First-principles data

PBEsol predicts that Li2CaO [P4/nmm] has a phonon-limited electrical resistivity at room temperature in the lowest-resistivity direction of 18.31 uOhm cm, a maximum-to-minimum directional resistivity ratio of 516.12, a phonon-limited electrical resistivity at 77 K from the Ziman formula of 3.81 uOhm cm, a phonon-limited temperature coefficient of resistivity α (300 K) of 0.377 % per K, an electron mean free time in the Drude model at room temperature of 13.0 fs and a plasma frequency (PBEsol) of 3.70 eV.